{"formula": "Ba12Pt5Ag", "sg": "C2/m, no. 12", "xc": "r²SCAN+rVV10", "volume of the conventional unit cell (36 atoms) [Å³]": 1635}
{"formula": "Hg3SeTe2", "sg": "P6_3mc, no. 186", "xc": "GGA-PBEsol", "volume of the unit cell (Z = 2) [Å³]": 391.5}
{"formula": "TiCoAgCu", "sg": "F-43m, no. 216", "xc": "EAM (force field)", "cell volume V (Z = 4) [Å³]": 237.5}
{"formula": "simple cubic elemental bismuth", "sg": "Pm-3m, no. 221", "xc": "DFT-LDA", "unit cell volume (1 atom) [Å³]": 32.56}